Crystal & Symmetry & Method & Result \\
\hline
NiCo2IrSi8 & C2/m, no. 12 & GFN1-xTB (tight binding) & volume of the conventional unit cell 350.0 Å³; number of atoms in the cell 24 \\
InV4C3 & P6_3/mmc, no. 194 & MACE-MPA-0 (machine-learned potential) & volume of the conventional unit cell 176.7 Å³; number of atoms in the cell 16 \\
CuLi2SbS4 & I-42m, no. 121 & r2SCAN+rVV10 & volume of the conventional unit cell (16 atoms) 325.0 Å³ \\
L12 Pd3Pt & - & SCAN & volume of the conventional unit cell 58.93 Å³; number of formula units Z 1; volume per atom 14.73 Å³ \\